Calculated properties

tetragonal Cd1 In2 Mg1 Pt2 in P-4m2, -1% biaxial strain in the (001) plane by DFT-PBEsol => mean density of states in a window of roughly ±0.2 eV centred on E_F 0.407 states/eV per atom, average in-plane stress (tensile positive) -1.120 GPa